Computed values

LiMnTaO$_4$ in Imma, orthorhombic by r²SCAN+U -> unit cell volume 324.5 Å³, number of atoms in the cell 28
Y$_2$HfO$_5$ in C2/c, monoclinic by HSE06 -> unit cell volume (Z = 4) 450.9 Å³
Pd3Cu3Sn2 in R3m by PBE -> unit cell volume (hexagonal axes, Z = 3) 374.8 Å³, volume per atom 15.62 Å³
Ca2(SO3)(SO4) in P-1 by r²SCANh -> unit cell volume (22 atoms) 277.4 Å³
La$_3$Ni$_2$N$_3$SbP in Cmcm, orthorhombic by HSE06 -> unit cell volume 674.2 Å³, number of formula units Z 4
YCuS$_2$ in I$\bar{4}$2d, tetragonal by r2SCAN -> unit cell volume (Z = 4) 369.6 Å³
BiSb$_2$Te$_3$ in P$\bar{3}$m1, trigonal by r²SCAN+rVV10 -> unit cell volume 399.2 Å³, number of atoms in the cell 12, volume per atom 33.27 Å³
SnSiC$_2$ in P$\bar{6}$m2, hexagonal by LDA -> unit cell volume 64.76 Å³, number of atoms in the cell 4
CdHgZn$_2$S$_3$Se in Cm, monoclinic by PBEsol -> unit cell volume (16 atoms) 364.4 Å³, volume per atom 22.78 Å³
CsCuSbSe3 in P21/m by r²SCAN+rVV10 -> unit cell volume (12 atoms) 352.8 Å³
Ga$_2$V$_4$S$_7$ in C2/m, monoclinic by r2SCAN -> unit cell volume (26 atoms) 479.7 Å³
MgAl$_2$SnO$_6$ in R3, rhombohedral by SevenNet-l3i5 (machine-learned potential) -> unit cell volume (hexagonal axes, 30 atoms) 301.8 Å³
RbNaCdO$_2$ in C2/c, monoclinic by r2SCAN -> unit cell volume 361.0 Å³, number of formula units Z 4, volume per atom 18.05 Å³
rock-salt lanthanum monoselenide by PET-OMat-S (machine-learned potential) -> unit cell volume (Z = 4) 227.4 Å³
LiFeSn2O6 in R3 by PBEsol (remark: not the ground state) -> unit cell volume (hexagonal axes, 30 atoms) 335.1 Å³
Sr$_2$In$_6$Ge in P$\bar{3}$m1, trigonal by HSE06 -> unit cell volume 251.1 Å³, number of formula units Z 1
CoNi$_4$Al$_5$ in P4/mmm, tetragonal by LDA -> unit cell volume (Z = 1) 113.3 Å³
sodium antimonite in R$\bar{3}$m, rhombohedral by SevenNet-l3i5 (machine-learned potential) -> unit cell volume (hexagonal axes, 12 atoms) 173.6 Å³, volume per atom 14.46 Å³
MgCd$_2$Se$_2$Te in P3m1, trigonal by PET-OMAD-S (machine-learned potential) -> unit cell volume (6 atoms) 176.6 Å³
ZrTiSi$_2$ in P2/m, monoclinic by PBE -> unit cell volume 65.69 Å³, number of atoms in the cell 4, volume per atom 16.42 Å³
LiScPtAl in F-43m by r2SCAN -> unit cell volume 252.2 Å³, number of formula units Z 4
SrAg$_2$Al$_3$ in P6/mmm, hexagonal by r2SCAN -> unit cell volume (Z = 1) 121.1 Å³, volume per atom 20.18 Å³
CsMgSbTe$_3$ in Cmc2$_1$, orthorhombic by r²SCAN+rVV10 -> unit cell volume 891.4 Å³, number of atoms in the cell 24, volume per atom 37.14 Å³
Ba2Rh4Ge2AsP in Amm2 by r²SCAN+SOC -> unit cell volume (20 atoms) 425.1 Å³